| formula | symmetry | theory | remark | result |
|---|---|---|---|---|
| InCu7O4 | C2/m | MACE-MPA-0+D3(BJ) (machine-learned potential) | - | conventional cell volume 329.8 Å³; number of atoms in the cell 24; volume per atom 13.74 Å³ |
| Sr2LuTa3O11 | R-3c | HSE06 | - | cell volume (hexagonal axes) 1286 Å³; number of formula units Z 6 |
| Pd4AuCuSn4 | Pm | PET-OMat-S (machine-learned potential) | - | conventional cell volume (10 atoms) 195.6 Å³ |
| Ti5Ga4 | P63/mcm | PBEsol | - | volume of the conventional unit cell 279.5 Å³; number of atoms in the cell 18 |
| hexagonal iron germanide | - | PBE | - | unit cell volume 86.46 Å³; number of formula units Z 3 |
| Ba3Sr2Al5Sn | P-6m2 | r²SCAN | - | cell volume V 345.4 Å³; number of formula units Z 1 |
| ordered Mg0.125Zn0.875Se0.125Te0.875 | Pmm2 | r²SCAN | - | unit-cell volume (16 atoms) 453.9 Å³ |
| Ru2Ni | I4/mmm | HISS | - | cell volume 73.50 Å³; number of formula units Z 2 |
| hexagonal tungsten disilicide | - | PET-OMat-S (machine-learned potential) | - | unit-cell volume 122.6 Å³; number of formula units Z 3; volume per atom 13.62 Å³ |
| La3Ag2Ga9 | Immm | r²SCAN | - | unit cell volume 576.5 Å³; number of formula units Z 2 |
| SnGeSe2 | R3m | PBE | - | cell volume V (hexagonal axes) 309.3 Å³; number of formula units Z 3 |
| In3GaAs2Bi2 | R3m | LDA | - | unit cell volume (hexagonal axes) 740.8 Å³; number of atoms in the cell 24 |
| Sr2SnBi2 | Cmc21 | PET-OMat-S (machine-learned potential) | - | volume of the unit cell 749.9 Å³; number of atoms in the cell 20 |
| Sc2Co2Sn2C | C2/m | r²SCAN | - | unit cell volume (14 atoms) 233.1 Å³ |
| tetragonal perovskite barium titanate | - | r²SCAN | - | volume of the unit cell (Z = 1) 64.87 Å³ |
| antiperovskite Mn3ZnN | Pm-3m | r²SCAN | - | cell volume V 61.55 Å³; number of formula units Z 1 |
| ZnAuO2 | P-1 | r²SCAN | - | conventional cell volume 99.36 Å³; number of formula units Z 2 |
| Y3ZnAl2 | P4/mmm | SG4 | - | unit cell volume (6 atoms) 134.9 Å³; volume per atom 22.48 Å³ |
| Li5HfNAs2 | P4/mmm | MACE-MPA-0 (machine-learned potential) | - | volume of the conventional unit cell (Z = 1) 131.9 Å³; volume per atom 14.66 Å³ |
| TlZnMoF6 | Imma | r2SCAN+U | - | unit cell volume 610.2 Å³; number of atoms in the cell 36 |
| KTlInTaSe4 | I222 | rev-vdW-DF2 | - | volume of the conventional unit cell 491.3 Å³; number of atoms in the cell 16 |
| Sn2(PO4)F | P-1 | r2SCAN+rVV10 | - | conventional cell volume 254.6 Å³; number of formula units Z 2; volume per atom 15.91 Å³ |
| fcc tantalum | - | r²SCAN | - | cell volume V 74.65 Å³; number of atoms in the cell 4; volume per atom 18.66 Å³ |
| CoCrSb | Pnma | PET-OMat-S (machine-learned potential) | doubtful: it relaxed to a cell whose proportions differ from the given one's by over 8% | unit cell volume 186.0 Å³; number of atoms in the cell 12 |
| CsAlC2O6 | R-3 | HSE06 | - | conventional cell volume (hexagonal axes) 396.3 Å³; number of formula units Z 3 |
| rutile ZnF2 | P42/mnm | PET-MAD-S 1.6+D3(BJ) (machine-learned potential) | - | volume of the unit cell (6 atoms) 68.61 Å³ |
| Ti3Pt4Bi4 | I-42m | HSE06 | - | unit cell volume (Z = 2) 494.8 Å³; volume per atom 22.49 Å³ |
| V2Au3Zn | P4/mmm | PET-OMat-S (machine-learned potential) | not the ground state | cell volume V 95.99 Å³; number of atoms in the cell 6 |
| antiperovskite Ca3SnO | Pm-3m | vdW-DF2 | - | volume of the conventional unit cell 117.5 Å³; number of atoms in the cell 5 |
| ordered Hg0.25Mg0.75S | R3m | PBEsol | - | unit-cell volume (hexagonal axes, 24 atoms) 558.2 Å³ |
| NaC2O2 | C2/m | MACE-MPA-0 (machine-learned potential) | doubtful | unit cell volume 274.8 Å³; number of atoms in the cell 20 |
| ordered In0.25Ga0.25Al0.5P0.5Sb0.5 | P2 | HSE06 | - | cell volume 206.6 Å³; number of atoms in the cell 8; volume per atom 25.82 Å³ |